tetragonal Cu3Zr2 (P4/nmm) / HSE12s / volume of the unit cell 164.3 Å³ / number of atoms in the cell 10
Th2Cu2ZnGe (Pmn21) / r²SCAN / cell volume 248.4 Å³ / number of atoms in the cell 12
rhombohedral Ca2TlLiCl6 (R3) / r2SCAN+rVV10 / volume of the unit cell (hexagonal axes, 30 atoms) 799.2 Å³ / volume per atom 26.64 Å³
orthorhombic Sn2Ca3O7 (Cmc21) / r2SCAN0 / volume of the unit cell (48 atoms) 613.9 Å³
Ba2TiSnO6 (Fm-3m) / vdW-DF3-opt1 / unit cell volume 535.6 Å³ / number of formula units Z 4
cubic GaNdO3 (Pm-3m) / GGA-PBE / volume of the conventional unit cell (Z = 1) 58.33 Å³
Zr2Ni2GaSb (I-42d) / r²SCAN / unit cell volume 432.1 Å³ / number of atoms in the cell 24
trigonal Ni2EuKAs2 (P-3m1) / GGA-PBEsol / unit cell volume (Z = 1) 127.4 Å³
cubic YLiRb2Cl6 (Fm-3m) / HSE / unit cell volume 1124 Å³ / number of atoms in the cell 40
trigonal BiCs4SbCl12 (P-3m1) / MACE-MPA-0 (machine-learned potential) / unit cell volume (18 atoms) 730.5 Å³
Ti2CuCd (P4mm) / r²SCAN / unit cell volume 65.80 Å³ / number of formula units Z 1
tetragonal HgRb2O2 (I4/mmm) / r²SCAN / unit cell volume (Z = 2) 243.6 Å³ / volume per atom 24.36 Å³